Simulation summary

r²SCAN gives the Ag_Pt defect in LaPtCu₄ [P6̄m2] (1/6 substitution) a cell parameter a of 5.195 Å, a unit-cell parameter c of 4.184 Å, an average bond length at the dopant site (6 nearest neighbors) of 2.615 Å and a lattice volume change on a per-atom basis of 0.629 %.
SG4 predicts that CsHSe [P2₁/m] (remark: without LO-TO splitting) has a highest-frequency Γ mode without LO–TO splitting of 2311 1/cm.
r²SCAN predicts that IrSbTe [P2₁3] has a pressure coefficient of the band gap dE_g/dP of -16.5 meV/GPa, a computed volume deformation potential of the band gap aV of 2.21 eV, a computed rate of change of the minimum vertical gap with the natural logarithm of volume of 0.43 eV and a B of 134 GPa.
r²SCAN gives SrPdNi [Imma] (remark: without LO-TO splitting) a highest-frequency Γ mode without LO–TO splitting of 196 1/cm.